Formula, Space group, Case, Functional, Frequency below which phonons contribute 50% of κL [cm-1], Frequency below which phonons contribute 90% of κL [cm-1]
Ba6PtS5, C2/m, at 600 K, r2SCAN+rVV10, 30, 91
YAl2N3, "Cmc21, #36", at 600 K, r2SCAN, 78, 388
Ca2TeSe, "R-3m, #166", at 600 K, r2SCAN+rVV10, 55, 121
HfNiGe, F-43m, at 600 K, r2SCAN, 62, 117